DFT results

r²SCAN+U+rVV10 run on Cr3SeI7 (P3m1) finished: avg. Bader vol. (Cr) = 11.7 Å^3, avg. Bader vol. (Se) = 31.9 Å^3, avg. Bader vol. (I) = 40.0 Å^3
r2SCAN run on ThGeS (I4/mmm) finished: avg. Bader vol. (Th) = 21.0 Å^3, avg. Bader vol. (Ge) = 22.3 Å^3, avg. Bader vol. (S) = 24.2 Å^3
r2SCAN run on tetragonal TiPd6Pt (P4/mmm) finished: avg. Bader vol. (Ti) = 9.6 Å^3, avg. Bader vol. (Pd) = 15.4 Å^3, avg. Bader vol. (Pt) = 17.1 Å^3
r²SCAN+rVV10 run on orthorhombic K2CoS2 (Ibam) finished: avg. Bader vol. (K) = 21.8 Å^3, avg. Bader vol. (Co) = 12.3 Å^3, avg. Bader vol. (S) = 34.8 Å^3
r²SCAN+rVV10 run on triclinic C10H13BrO4S (P-1) finished: avg. Bader vol. (C) = 8.2 Å^3, avg. Bader vol. (H) = 6.2 Å^3, avg. Bader vol. (O) = 17.3 Å^3, avg. Bader vol. (S) = 6.9 Å^3, avg. Bader vol. (Br) = 34.6 Å^3
r2SCAN run on monoclinic Cu2HgSiTeS3 (Cm) finished: avg. Bader vol. (Cu) = 14.6 Å^3, avg. Bader vol. (Hg) = 24.9 Å^3, avg. Bader vol. (Si) = 8.4 Å^3, avg. Bader vol. (Te) = 32.7 Å^3, avg. Bader vol. (S) = 25.0 Å^3
r²SCAN+rVV10 run on monoclinic Ba3ScP3 (P2_1/c) finished: avg. Bader vol. (Ba) = 30.1 Å^3, avg. Bader vol. (Sc) = 12.0 Å^3, avg. Bader vol. (P) = 42.2 Å^3
r2SCAN run on tetragonal SrMgGa2Al (I-4m2) finished: avg. Bader vol. (Sr) = 19.9 Å^3, avg. Bader vol. (Mg) = 7.3 Å^3, avg. Bader vol. (Ga) = 32.5 Å^3, avg. Bader vol. (Al) = 18.9 Å^3
r2SCAN run on rhombohedral Sr2YMg9 (R-3m) finished: avg. Bader vol. (Sr) = 23.6 Å^3, avg. Bader vol. (Y) = 25.9 Å^3, avg. Bader vol. (Mg) = 29.2 Å^3
r2SCAN run on tetragonal TiV5Mn4 (P4/mmm) finished: avg. Bader vol. (Ti) = 12.7 Å^3, avg. Bader vol. (V) = 12.8 Å^3, avg. Bader vol. (Mn) = 15.2 Å^3
r2SCAN run on tetragonal HfCo2P2 (I4/mmm) finished: avg. Bader vol. (Hf) = 12.7 Å^3, avg. Bader vol. (Co) = 10.4 Å^3, avg. Bader vol. (P) = 14.4 Å^3
r2SCAN run on Ca2Cu3Zn (Fmmm) finished: avg. Bader vol. (Ca) = 14.4 Å^3, avg. Bader vol. (Cu) = 22.8 Å^3, avg. Bader vol. (Zn) = 22.9 Å^3